{"formula": "Co2NiSi6", "sg": "I4/mmm", "xc": "DFT (r2SCAN)", "volume of the unit cell [Å³]": 226.8, "number of atoms in the cell": 18}
{"formula": "Al2Zn3Ba", "sg": "No. 65", "xc": "DFT (r2SCAN)", "cell volume [Å³]": 243.8, "number of atoms in the cell": 12, "volume per atom [Å³]": 20.32}
{"formula": "NiV2Si", "sg": "No. 123", "xc": "DFT (PBEsol)", "cell volume [Å³]": 47.41, "number of formula units Z": 1}
{"formula": "Ag2BaAs2", "sg": "No. 139", "xc": "PET-MAD-S 1.6 (machine-learned potential)", "volume of the unit cell [Å³]": 234.7, "number of formula units Z": 2}
{"formula": "ordered Rb0.5Na0.5AlBr4", "sg": "No. 148", "xc": "r2SCAN+rVV10", "volume of the unit cell (hexagonal axes, 36 atoms) [Å³]": 1133}
{"formula": "IrCeSi3", "sg": "No. 107", "xc": "DFT (r2SCAN)", "volume of the unit cell (10 atoms) [Å³]": 176.5}
{"formula": "Cr2Ir3Pt3", "sg": "Fmmm", "xc": "DFT (PBEsol)", "unit cell volume (Z = 4) [Å³]": 444.5}
{"formula": "CuSrF4", "sg": "No. 88", "xc": "DFT (PBEsol)", "unit-cell volume (Z = 4) [Å³]": 342.3}
{"formula": "Pb2AgK3O6", "sg": "No. 12", "xc": "DFT (r2SCAN)", "conventional cell volume [Å³]": 374.6, "number of formula units Z": 2}
{"formula": "rock-salt YN", "sg": "No. 225", "xc": "r2SCANh", "volume of the unit cell [Å³]": 117.0, "number of atoms in the cell": 8}
{"formula": "In4P6S18", "sg": "No. 14", "xc": "hybrid DFT (HSE06)", "conventional cell volume (56 atoms) [Å³]": 1425}
{"formula": "Cu2YBaO5", "sg": "No. 123", "xc": "MACE-MPA-0 (machine-learned potential)", "unit cell volume (9 atoms) [Å³]": 115.2}
{"formula": "ZnLiRbTe2", "sg": "No. 119", "xc": "PET-OMAD-S (machine-learned potential)", "unit cell volume (10 atoms) [Å³]": 286.3}
{"formula": "BaOsF6", "sg": "R-3m", "xc": "SevenNet-l3i5+D3(BJ) (machine-learned potential)", "unit cell volume (hexagonal axes) [Å³]": 366.7, "number of formula units Z": 3}
{"formula": "WTaSi4", "sg": "No. 123", "xc": "r2SCAN+SOC", "unit cell volume (6 atoms) [Å³]": 83.50}
{"formula": "AlFeLa2O6", "sg": "No. 87", "xc": "DFT (PBE)", "remark": "doubtful: the run may have ended in a false, metastable or unconverged electronic or spin state", "cell volume V (20 atoms) [Å³]": 228.7}
{"formula": "C2GeSi2", "sg": "No. 166", "xc": "GFN1-xTB (tight binding)", "volume of the unit cell (hexagonal axes) [Å³]": 442.6, "number of formula units Z": 6}
{"formula": "VTaSi2", "sg": "No. 166", "xc": "DFT (PBEsol)", "volume of the unit cell (hexagonal axes, 12 atoms) [Å³]": 185.0, "volume per atom [Å³]": 15.41}
{"formula": "AgCu5Se", "sg": "No. 123", "xc": "r2SCAN+rVV10", "cell volume (Z = 1) [Å³]": 98.19}
{"formula": "ordered Sr0.5Ca0.5I2", "sg": "No. 19", "xc": "r2SCAN+rVV10", "unit cell volume [Å³]": 938.2, "number of atoms in the cell": 24}
{"formula": "AlGaO3", "sg": "No. 155", "xc": "DFT (r2SCAN)", "volume of the unit cell (hexagonal axes) [Å³]": 272.0, "number of formula units Z": 6}
{"formula": "RhAuMg2", "sg": "No. 123", "xc": "PET-OMAD-S (machine-learned potential)", "unit cell volume (4 atoms) [Å³]": 62.58}
{"formula": "Be2Cd2SeTe3", "sg": "R3m", "xc": "DFT (PBE)", "unit cell volume (hexagonal axes) [Å³]": 662.2, "number of formula units Z": 3, "volume per atom [Å³]": 27.59}
{"formula": "Y10CuAu", "sg": "I4/mmm", "xc": "DFT (r2SCAN)", "cell volume V (24 atoms) [Å³]": 714.9}